{"compound": "Na2NiSe2", "space_group": "Cmc21", "method": "r2SCAN meta-GGA", "unit-cell volume [Å³]": 424.8, "number of atoms in the cell": 20, "volume per atom [Å³]": 21.24}
{"compound": "Ge₃Li₄Sr", "space_group": "No. 123", "method": "DFT (PBEsol)", "conventional cell volume [Å³]": 162.3, "number of atoms in the cell": 8}
{"compound": "CoNi₃Pt₂", "space_group": "No. 8", "method": "EAM (force field)", "cell volume V (12 atoms) [Å³]": 143.1, "volume per atom [Å³]": 11.93}
{"compound": "Bi₆Ca₄O₁₃", "space_group": "No. 38", "method": "r2SCAN meta-GGA", "conventional cell volume (Z = 2) [Å³]": 749.8, "volume per atom [Å³]": 16.30}
{"compound": "TiV3O6", "space_group": "R3", "method": "r²SCAN+U", "unit cell volume (hexagonal axes, Z = 3) [Å³]": 307.8}
{"compound": "LiPtIn2", "space_group": "Fm-3m", "method": "PET-OMAD-S (machine-learned potential)", "volume of the unit cell (Z = 4) [Å³]": 276.3}
{"compound": "zirconium pyrovanadate", "space_group": "No. 166", "method": "r2SCAN meta-GGA", "unit-cell volume (hexagonal axes, Z = 3) [Å³]": 594.9}
{"compound": "MoNi₆Zn", "space_group": "No. 123", "method": "DFT (PBEsol)", "volume of the conventional unit cell (Z = 1) [Å³]": 89.20}